Calculated properties

r2SCAN run on AsBa4Br4Cl (Immm) finished: volume of the conventional unit cell (20 atoms) = 790.6 Å³
r2SCAN run on LuCoZnGa4 (Cmmm) finished: volume of the conventional unit cell = 455.6 Å³, number of atoms in the cell = 28
r2SCAN run on AlCuMg30O32 (P4/mmm) finished: volume of the conventional unit cell (64 atoms) = 594.6 Å³
r2SCAN run on GdFe2 (F-43m) (remark: doubtful) finished: volume of the conventional unit cell = 399.4 Å³, number of atoms in the cell = 24, volume per atom = 16.64 Å³
PET-OMat-S (machine-learned potential) run on Ti6RuTeSe (P-6) finished: volume of the conventional unit cell = 153.7 Å³, number of formula units Z = 1
vdW-DF2 run on Mg4S4SeTeZn2 (Cm) finished: volume of the conventional unit cell = 620.9 Å³, number of formula units Z = 2
PBE run on CoFeN (Pmn21) finished: volume of the conventional unit cell (6 atoms) = 56.44 Å³, volume per atom = 9.407 Å³
PBE run on AlAs2B (P-4m2) finished: volume of the conventional unit cell = 73.98 Å³, number of atoms in the cell = 4